{"compound": "TiAg5", "space_group": "P4/mmm", "method": "MACE-MPA-0 (machine-learned potential)", "unit cell volume (6 atoms) [Å³]": 107.0}
{"compound": "Zr2Ti2BiSb", "space_group": "I4mm", "method": "SevenNet-0 (machine-learned potential)", "conventional cell volume (12 atoms) [Å³]": 256.0, "volume per atom [Å³]": 21.33}
{"compound": "RbAcSn2Cl8", "space_group": "P-1", "method": "r2SCAN+rVV10", "unit-cell volume [Å³]": 338.0, "number of atoms in the cell": 12, "volume per atom [Å³]": 28.17}
{"compound": "Ba12Zn11PdZr2S28", "space_group": "P1", "method": "HSEsol", "unit cell volume (54 atoms) [Å³]": 1290}
{"compound": "NbSnS2Se2", "space_group": "P-3m1", "method": "rev-vdW-DF2", "cell volume V [Å³]": 133.3, "number of atoms in the cell": 6}
{"compound": "Y3RuZn2", "space_group": "P4/mmm", "method": "PBEsol", "volume of the conventional unit cell (Z = 1) [Å³]": 125.2}
{"compound": "Cu2CoGaO4", "space_group": "P-3m1", "method": "r2SCAN+U", "unit cell volume (Z = 1) [Å³]": 82.80, "volume per atom [Å³]": 10.35}
{"compound": "tetragonal W5Si3", "method": "r²SCAN", "unit cell volume (32 atoms) [Å³]": 457.0}
{"compound": "ScY2AlO6", "space_group": "P-6m2", "method": "MACE-MPA-0 (machine-learned potential)", "volume of the conventional unit cell [Å³]": 129.8, "number of atoms in the cell": 10}
{"compound": "Mg7Ga", "space_group": "I4/mmm", "method": "r²SCAN", "unit cell volume (16 atoms) [Å³]": 341.9}
{"compound": "Nb5Te4", "space_group": "I4/m", "method": "r²SCAN", "volume of the unit cell [Å³]": 399.4, "number of formula units Z": 2}
{"compound": "HfZrO4", "space_group": "Pmmm", "method": "SevenNet-0 (machine-learned potential)", "cell volume V [Å³]": 156.4, "number of atoms in the cell": 12}
{"compound": "TiFeAl2", "space_group": "F-43m", "method": "MACE-MPA-0+D3(BJ) (machine-learned potential)", "cell volume V [Å³]": 212.7, "number of formula units Z": 4}
{"compound": "corundum-type In2S3", "method": "r²SCAN", "cell volume (hexagonal axes) [Å³]": 669.1, "number of formula units Z": 6}
{"compound": "Ca3IrO5", "space_group": "Pmma", "method": "r2SCAN+rVV10", "unit cell volume (Z = 8) [Å³]": 1010, "volume per atom [Å³]": 14.03}
{"compound": "cubic Cs2NaFeCl6", "method": "PBE", "unit-cell volume [Å³]": 1166, "number of formula units Z": 4}
{"compound": "ZnHgTi2O6", "space_group": "R3", "method": "HSE06", "unit cell volume (hexagonal axes, 30 atoms) [Å³]": 336.2, "volume per atom [Å³]": 11.21}
{"compound": "Pb4HgS5", "space_group": "I4", "method": "PBEsol", "unit cell volume (Z = 2) [Å³]": 494.6, "volume per atom [Å³]": 24.73}
{"compound": "Cs2HgClBr3", "space_group": "Immm", "method": "r²SCAN", "cell volume (14 atoms) [Å³]": 544.2, "volume per atom [Å³]": 38.87}
{"compound": "TiNi4Zn", "space_group": "F-43m", "method": "r²SCAN", "cell volume V (24 atoms) [Å³]": 284.4}
{"compound": "Mg3IrH4", "space_group": "C2/m", "method": "r²SCAN", "volume of the conventional unit cell (Z = 2) [Å³]": 196.3}
{"compound": "KMoO2(AsO4)", "space_group": "Pnma", "method": "r²SCAN", "volume of the unit cell (36 atoms) [Å³]": 498.6}
{"compound": "RbKAgNbO4", "space_group": "I-4", "method": "r²SCAN", "unit cell volume (Z = 2) [Å³]": 322.8}
{"compound": "WMo3", "space_group": "Immm", "method": "r²SCAN", "conventional cell volume [Å³]": 125.7, "number of atoms in the cell": 8}
{"compound": "AgSb2Au", "space_group": "Cmmm", "method": "LDA", "cell volume V (Z = 2) [Å³]": 171.3}
{"compound": "Al3VO6", "space_group": "C2", "method": "r2SCAN+U", "cell volume V (Z = 4) [Å³]": 394.4}
{"compound": "LiNi2Si", "space_group": "P6_3/mmc", "method": "SevenNet-l3i5 (machine-learned potential)", "unit cell volume (8 atoms) [Å³]": 97.45, "volume per atom [Å³]": 12.18}
{"compound": "Te", "space_group": "C2/m", "method": "PBE", "volume of the unit cell (6 atoms) [Å³]": 197.8, "volume per atom [Å³]": 32.97}
{"compound": "chalcopyrite ZnGeAs2", "space_group": "I-42d", "method": "PBE", "cell volume [Å³]": 380.9, "number of formula units Z": 4}
{"compound": "pyrochlore Lu2Sn2O7", "method": "r²SCAN", "cell volume V (Z = 8) [Å³]": 1093}
{"compound": "Zn2Ge2P3Sb", "space_group": "C2", "method": "HSE06", "volume of the unit cell [Å³]": 351.6, "number of formula units Z": 2, "volume per atom [Å³]": 21.97}
{"compound": "BaSrMgGa2Sb4", "space_group": "Cm", "method": "PBEsol", "cell volume V [Å³]": 504.8, "number of atoms in the cell": 18, "volume per atom [Å³]": 28.04}